1. cubic Al1 Mo1 Ni1 W1 in F-43m: DFT-r2SCAN volume of the conventional unit cell 226.6 Å³, number of formula units Z 4, volume per atom 14.16 Å³